First-principles data

* orthorhombic Hf₂Ni₃Ge₄ [#64]: r2SCAN unit cell volume 520.2 Å³, number of formula units Z 4